DFT results

According to DFT-r2SCAN, BeIn2Te4 (space group I-4) has a density of 5.49 g/cm³, an energy above competing phases of -6 meV/atom and a cohesive energy of 2.98 eV/atom. At the HSE (33% exact exchange) with PBEsol spin-orbit shift level, GaAs, doped with 10^16.6 cm⁻³ Mg, grown at 700 °C with anion share 0.5 shows an acceptor level of 0.0209 eV. According to DFT-r2SCAN, ZrMnBe4 (space group F-43m) has an energy of formation of -0.17 eV/atom. According to DFT-r2SCAN, Ru: the Ru(0001) surface with 1 C, 2 N and 2 H added, structure 117d50 has an energy from the start of -0.28 eV. According to r2SCAN+rVV10, (NH4)2B4O7·H2O (space group C2, #5) has an energy of formation of -1.49 eV/atom. At the DFT-r2SCAN level, Li3Mn2SnAs (space group P4/nmm, #129) shows a largest atomic moment of 4.10 μB, a magnetisation of 0.00 T and a lead of parallel spins over the best other order of -263 meV per magnetic atom. According to DFT-r2SCAN, CaMgIn6 (space group Fm-3m) has a net moment of 0.00 μB/atom. At the PET-OMat-S (machine-learned potential) level, HfZr2TiN4 (space group P4/mmm, #123) (remark: without LO-TO splitting) shows a top optical phonon of 513 cm-1. According to r2SCAN+U, LiFe2NbO6 (space group R3, #146) has a depth of the polar well of 60.6 meV per atom and a barrier to reversing the polarisation of 147.4 meV per atom. According to DFT-PBE, PdPtBiSn (space group P-6m2, #187) (2/2 SL) has a theoretical band gap of 0.00 eV. According to DFT-r2SCAN, Ba6AsN3 (space group P63/m) has a density of 4.69 g/cm³ and a cohesive energy of 3.71 eV/atom. At the r2SCAN+D4 level, Zn2SeTe (space group P-4m2, #115) (under biaxial strain of -2.4% in the (001) plane) shows an energy relative to the unstrained cell of 7.618 meV/atom and a mean in-plane stress, positive in tension of -2.072 GPa. According to DFT-PBEsol, scheelite-type BaMoO4 (space group I4_1/a, #88) (at a pressure of 3 GPa) has a mean electron mass of 2.52 m_e. At the DFT-r2SCAN level, CdZnO2 (space group P-4m2, #115) shows a volume of 13.8 Å³/atom. According to GW (G0W0@PBE), zinc-blende ZnS (ε_[001] = +1.5%, uniaxial) has a theoretical smallest direct gap of 3.319 eV. Experiment gives unstrained ZnS (sphalerite, F-43m) a band gap of 3.6 eV (at Γ). At the r2SCAN+rVV10 level, C3H4O2Se (space group P-1, #2) shows a volume of 11.2 Å³/atom. According to r2SCAN+rVV10, LiAs3O4Cl2 (space group P1, #1) has a density of 3.77 g/cm³, an energy above competing phases of 31 meV/atom and a cohesive energy of 3.87 eV/atom. According to DFT-r2SCAN, LaB3O6 (space group C2/c) (remark: without LO-TO splitting) has a top optical phonon of 1417 cm-1. According to DFT-r2SCAN, KZn2PS (space group I4mm, #107) has a volume of 21.8 Å³/atom. According to PBEsol on HSE06 bands + SOC, NaCl-type CaSe (under biaxial strain of +1.2% in the (001) plane) has an electron mobility at 300 K (mean over directions) of 68.36 cm²/(V s), an electron mobility at 300 K (in the strained plane, on average) of 70.03 cm²/(V s), an electron mobility at 300 K (normal to the strained plane) of 65.02 cm²/(V s), a hole mobility at 300 K (mean over directions) of 40.12 cm²/(V s), a hole mobility at 300 K (in the strained plane, on average) of 38.93 cm²/(V s) and a hole mobility at 300 K (normal to the strained plane) of 42.52 cm²/(V s). At the DFT-PBEsol level, HfNbN (space group P3m1) shows an elastic constant C13 of 127.2 GPa, an elastic constant C33 of 429.0 GPa, an elastic constant C44 of 108.6 GPa, a Drude plasma energy (mean over directions) of 2.615 eV, a Drude plasma energy (in the basal plane) of 2.444 eV and a Drude plasma energy (along c) of 2.925 eV. At the DFT-PBEsol level, AgMgPdSn (space group F-43m) shows a volume of 17.5 Å³/atom. According to r2SCAN+rVV10, PtSeCl (space group C2/m, #12) has a density of 7.27 g/cm³, an energy above competing phases of 73 meV/atom and a cohesive energy of 3.85 eV/atom. At the WC level, Zn3TlPAs2 (space group P-6m2, #187) shows a theoretical band gap of 0.00 eV. At the DFT-HSE06 level, LiBaTeF (space group P4/nmm, #129) shows a net moment of 0.00 μB/atom. At the DFT-PBEsol level, Mo (space group Im-3m) (at 5 GPa) shows a bulk modulus of 302 GPa. When Mo (Im-3m) at ambient pressure is measured, the bulk modulus is 272.5 GPa (300 K). According to r2SCAN+rVV10, TiF3 (space group P6_3/mcm, #193) has a density of 3.37 g/cm³, an energy above competing phases of 237 meV/atom and a cohesive energy of 5.33 eV/atom. Experiment gives TiF3 (R-3c) a cohesive energy of 5.36 eV per atom (heats of formation). Experiment gives TiF3 (hexagonal, R-3c) a density of 2.98 g/cm³ (298 K). According to DFT-PBE, Lu2HfB6 (space group R-3m) has a theoretical band gap of 0.00 eV. At the DFT-HSE06 level, BaBiO(BO3) (space group C2/m) shows a theoretical least direct gap of 4.94 eV. At the PET-MAD-S 1.6 (machine-learned potential) level, B1 HfC (+4.5% shear, axes [001] and [110]) (remark: without LO-TO splitting) shows a top optical phonon of 422 cm-1. At the DFT-r2SCAN level, Mn3Ni4Al (space group R-3m, #166) shows a net moment of 1.81 μB/atom. At the HSEsol level, SnPbS2 (space group P4/mmm, #123) (remark: doubtful: it includes the strain energy of another functional's geometry) shows an energy of mixing from PbS and SnS in the Fm-3m structure of 20.72 meV/atom.